orthorhombic RhPtAl<sub>2</sub> [Cmmm] was studied in PBEsol, where its volume of the unit cell (8 atoms) equals 109.9 Å³. trigonal TaWMo<sub>2</sub>C<sub>4</sub> [P3m1] was studied in r²SCAN, where its volume of the conventional unit cell equals 85.36 Å³ and its number of formula units Z equals 1. CuInTe2 [I-42d] was studied in PBE0, where its unit cell volume (16 atoms) equals 488.0 Å³ and its volume per atom equals 30.50 Å³. Within r²SCAN, Nb12In3Al [Pmmm] is found to have a conventional cell volume of 294.1 Å³ and a number of atoms in the cell of 16. L21 TiNi<sub>2</sub>Ga was studied in r²SCAN+rVV10, where its unit cell volume (Z = 4) equals 196.6 Å³ and its volume per atom equals 12.29 Å³. tetragonal SrMoF<sub>4</sub> [I4/mcm] was studied in r²SCAN+U, where its volume of the conventional unit cell equals 381.8 Å³ and its number of atoms in the cell equals 24. tetragonal TmCuAs<sub>2</sub> [P4/nmm] was studied in r²SCAN, where its conventional cell volume equals 144.6 Å³ and its number of formula units Z equals 2. Within r²SCAN+rVV10, orthorhombic La<sub>5</sub>PtTe<sub>2</sub> [Pbam] is found to have a conventional cell volume of 499.2 Å³ and a number of formula units Z of 2. LaAgOS [Cmme] was studied in PBEsol, where its unit cell volume equals 302.6 Å³, its number of atoms in the cell equals 16 and its volume per atom equals 18.91 Å³. Within PBEsol, monoclinic Ta<sub>5</sub>HfC<sub>3</sub>Si<sub>3</sub> [Cm] is found to have a unit cell volume (24 atoms) of 334.3 Å³ and a volume per atom of 13.93 Å³. Within r²SCAN+U, NiInF4 [Amm2] is found to have a unit cell volume (Z = 4) of 351.4 Å³ and a volume per atom of 14.64 Å³. Within PET-MAD-S 1.6+D3(BJ) (machine-learned potential), Si2N2O [Cmc21] is found to have a unit cell volume of 235.3 Å³, a number of atoms in the cell of 20 and a volume per atom of 11.76 Å³. tetragonal MoSn<sub>2</sub> [I4/mmm] was studied in PBEsol, where its cell volume (6 atoms) equals 114.6 Å³ and its volume per atom equals 19.11 Å³. rhombohedral NaAlSnP<sub>2</sub> [R3m] was studied in r²SCAN+rVV10, where its volume of the conventional unit cell (hexagonal axes) equals 350.7 Å³ and its number of formula units Z equals 3. hexagonal Hf<sub>5</sub>Zr<sub>3</sub>Ti [P-62m] was studied in r²SCAN, where its unit cell volume (Z = 1) equals 196.7 Å³. Within r²SCAN+rVV10, tetragonal NaTl<sub>2</sub>VSe<sub>4</sub> [I-42m] is found to have a unit cell volume of 436.8 Å³, a number of atoms in the cell of 16 and a volume per atom of 27.30 Å³. Within rev-vdW-DF2, orthorhombic W<sub>3</sub>MoSe<sub>6</sub>Te<sub>2</sub> [Pmm2] is found to have a cell volume of 263.2 Å³ and a number of formula units Z of 1. Within PBEsol, cubic caesium sulfide [Fm-3m] is found to have a unit cell volume of 511.3 Å³ and a number of formula units Z of 4. trigonal In<sub>4</sub>N<sub>3</sub>Sb [P3m1] was studied in PBE, where its unit-cell volume equals 163.3 Å³ and its number of atoms in the cell equals 8. Within PBE, marcasite-type ruthenium diantimonide is found to have a volume of the conventional unit cell of 134.2 Å³, a number of formula units Z of 2 and a volume per atom of 22.37 Å³. Cs2ZnTiTe4 [I-42m, no. 121] was studied in PBEsol, where its unit cell volume equals 564.8 Å³, its number of atoms in the cell equals 16 and its volume per atom equals 35.30 Å³. Au3NbSeS3 [R3m] was studied in PET-OMAD-S (machine-learned potential), where its unit-cell volume (hexagonal axes) equals 619.9 Å³, its number of atoms in the cell equals 24 and its volume per atom equals 25.83 Å³. SrZrPt2 [P4/mmm] was studied in PET-OMat-S (machine-learned potential), where its conventional cell volume equals 88.84 Å³ and its number of formula units Z equals 1. trigonal W<sub>6</sub>Re<sub>2</sub>PtC<sub>7</sub> [P-3m1] was studied in r²SCAN, where its cell volume (Z = 2) equals 350.4 Å³.